Calculated properties

At the optB88-vdW level, MgHg2ZnTe4 in P3m1 shows a unit cell volume (8 atoms) of 276.4 Å³.

At the optB88-vdW level, B2 ErAu shows a volume of the unit cell of 44.80 Å³ and a number of formula units Z of 1.

At the B3LYP level, erbium aluminium garnet in Ia-3d shows a cell volume (160 atoms) of 1736 Å³.

According to DFT (LDA), NiCoS2 in P-4m2 has a unit-cell volume (Z = 1) of 56.80 Å³ and a volume per atom of 14.20 Å³.

At the PET-OMAD-S (machine-learned potential) level, L12 AuCu3 in Pm-3m shows a volume of the conventional unit cell (4 atoms) of 51.11 Å³.

According to SOGGA, TaAgPd in Ama2 has a unit cell volume (Z = 4) of 189.3 Å³.

At the r²SCAN+U level, FeTi2O2(PO4)2 in P21/c shows a unit cell volume of 350.1 Å³ and a number of atoms in the cell of 30.

According to PET-OMat-S (machine-learned potential), HfSiC2 in P3m1 has a conventional cell volume (8 atoms) of 106.2 Å³.

According to OFR2, Ti3Ru in P4/mmm has a conventional cell volume of 62.20 Å³ and a number of atoms in the cell of 4.

According to rVV10, CAl4Br6O in R3m has a unit cell volume (hexagonal axes) of 1061 Å³, a number of formula units Z of 3 and a volume per atom of 29.47 Å³.

According to DFT (LDA), NaCaIrH6 in I-4m2 has a volume of the unit cell of 173.5 Å³ and a number of atoms in the cell of 18.

According to revTPSS, CrCu63 in Fm-3m has a volume of the conventional unit cell (Z = 4) of 2893 Å³ and a volume per atom of 11.30 Å³.

At the DFT (r2SCAN) level, Lu2MgNiCd in Amm2 shows a unit cell volume of 434.6 Å³ and a number of atoms in the cell of 20.

According to SevenNet-l3i5 (machine-learned potential), potassium hexafluorotantalate(V) in P42/mcm has a unit cell volume of 284.8 Å³ and a number of formula units Z of 2.

According to DFT (r2SCAN), YSnAs2 in P4/mmm has a unit cell volume of 98.73 Å³, a number of formula units Z of 1 and a volume per atom of 24.68 Å³.

At the r²SCAN+U level, calcite-type chromium orthoborate shows a conventional cell volume (hexagonal axes, 30 atoms) of 260.4 Å³.